Task: estimate the LAK result for hexagonal mercuric sulfide (space group P6_3/mmc, #194) (remark: doubtful: it includes the strain energy of another functional's geometry).
Answer: energy difference ΔE with respect to the zincblende phase 298.2 meV/atom

Q: What does PBE give for cubic boron nitride (space group Fm-3m, #225)?
A: The energy difference ΔE with respect to the zincblende phase is 1756 meV/atom.